Calculated properties

[PBEsol+DMFT] MnGeO₄ (C2/m): largest persistent d-electron local moment in the paramagnet = 2.985 μ_B, largest equal-time local magnetic moment of any d shell = 3.186 μ_B
[PBEsol+DMFT] K₂MgCoH₆ (P3̄m1), at 5 GPa: largest persistent d-electron local moment in the paramagnet = 0.302 μ_B, largest equal-time local magnetic moment of any d shell = 1.232 μ_B, quasiparticle mass enhancement = 1.361
[PBEsol+DMFT] BaNiCl₆ (R3̄m), at 4 GPa: largest persistent d-electron local moment in the paramagnet = 0.020 μ_B, largest equal-time local magnetic moment of any d shell = 1.157 μ_B
[PBEsol+DMFT] YTa₂Ni₂ (I4/mmm): largest persistent d-electron local moment in the paramagnet = 0.079 μ_B, largest equal-time local magnetic moment of any d shell = 1.061 μ_B, quasiparticle mass enhancement = 1.101
[PBEsol+DMFT] MnFe6Ge (P-6m2), +3.6% uniaxial strain along [11-20], other dimensions held: largest persistent d-electron local moment in the paramagnet = 3.403 μ_B, largest equal-time local magnetic moment of any d shell = 3.602 μ_B
[PBEsol+DMFT] HfNbSnS₆ (Cm): largest persistent d-electron local moment in the paramagnet = 0.164 μ_B, largest equal-time local magnetic moment of any d shell = 1.655 μ_B, quasiparticle mass enhancement = 1.092
[PBEsol+DMFT] HfRhP (Pnma): largest persistent d-electron local moment in the paramagnet = 0.022 μ_B, largest equal-time local magnetic moment of any d shell = 1.189 μ_B, quasiparticle mass enhancement = 1.044
[PBEsol+DMFT] MnCoNi₂Al₄ (P4/mmm): largest persistent d-electron local moment in the paramagnet = 0.789 μ_B, largest equal-time local magnetic moment of any d shell = 1.947 μ_B, quasiparticle mass enhancement = 1.544
[PBEsol+DMFT] Pd6NiAu2Sn6 (P3m1): largest persistent d-electron local moment in the paramagnet = 0.120 μ_B, largest equal-time local magnetic moment of any d shell = 0.993 μ_B
[PBEsol+DMFT] Cd₂MnS₃ (P6₃mc), +1% biaxial strain in the (11-20) plane (remark: not the ground state): largest persistent d-electron local moment in the paramagnet = 4.821 μ_B, largest equal-time local magnetic moment of any d shell = 4.839 μ_B
[PBEsol+DMFT] Gd₂CoAl₄Si₂ (I4/mmm): largest persistent d-electron local moment in the paramagnet = 0.060 μ_B, largest equal-time local magnetic moment of any d shell = 1.291 μ_B, quasiparticle mass enhancement = 1.047
[PBEsol+DMFT] nickel arsenic sulfide (Pca2₁): largest persistent d-electron local moment in the paramagnet = 0.146 μ_B, largest equal-time local magnetic moment of any d shell = 1.061 μ_B, quasiparticle mass enhancement = 1.275
[PBEsol+DMFT] manganese tetraboride (Pnnm), -1.5% uniaxial strain along [001]: largest persistent d-electron local moment in the paramagnet = 0.412 μ_B, largest equal-time local magnetic moment of any d shell = 1.782 μ_B, quasiparticle mass enhancement = 1.739
[PBEsol+DMFT] Ta₅Cr (Cmmm), neutral vacant chromium site, 24-atom cell: largest persistent d-electron local moment in the paramagnet = 0.395 μ_B, largest equal-time local magnetic moment of any d shell = 1.980 μ_B
[PBEsol+DMFT] Ni₃Sb (Pm3̄m): largest persistent d-electron local moment in the paramagnet = 0.097 μ_B, largest equal-time local magnetic moment of any d shell = 0.982 μ_B, quasiparticle mass enhancement = 1.498
[PBEsol+DMFT] ThCr2Si2-type SmCo₂P₂, -0.8% uniaxial strain along [001]: largest persistent d-electron local moment in the paramagnet = 0.371 μ_B, largest equal-time local magnetic moment of any d shell = 1.390 μ_B, quasiparticle mass enhancement = 1.698
[PBEsol+DMFT] AgMnO₂ (C2/m), neutral vacant oxygen site, 36-atom cell (remark: not the ground state): largest persistent d-electron local moment in the paramagnet = 4.532 μ_B, largest equal-time local magnetic moment of any d shell = 4.587 μ_B
[PBEsol+DMFT] Mn₄Pt₄Ni (I4/mmm) (remark: not the ground state): largest persistent d-electron local moment in the paramagnet = 3.689 μ_B, largest equal-time local magnetic moment of any d shell = 3.831 μ_B
[PBEsol+DMFT] Mn4NbPtC2 (Immm): largest persistent d-electron local moment in the paramagnet = 0.588 μ_B, largest equal-time local magnetic moment of any d shell = 2.041 μ_B, quasiparticle mass enhancement = 1.626
[PBEsol+DMFT] BaVNiP₂ (I4̄m2), +1% biaxial strain in the (001) plane: largest persistent d-electron local moment in the paramagnet = 0.773 μ_B, largest equal-time local magnetic moment of any d shell = 2.001 μ_B, quasiparticle mass enhancement = 1.705
[PBEsol+DMFT] Rh₄Co (C2/m): largest persistent d-electron local moment in the paramagnet = 0.968 μ_B, largest equal-time local magnetic moment of any d shell = 1.743 μ_B, quasiparticle mass enhancement = 1.692
[PBEsol+DMFT] chromium(II) chloride (P2₁): largest persistent d-electron local moment in the paramagnet = 3.961 μ_B, largest equal-time local magnetic moment of any d shell = 4.013 μ_B
[PBEsol+DMFT] VNi₂Ga (P4/mmm): largest persistent d-electron local moment in the paramagnet = 0.434 μ_B, largest equal-time local magnetic moment of any d shell = 1.962 μ_B, quasiparticle mass enhancement = 1.420
[PBEsol+DMFT] VAu₄ (I4/m) (remark: not the ground state): largest persistent d-electron local moment in the paramagnet = 2.770 μ_B, largest equal-time local magnetic moment of any d shell = 3.094 μ_B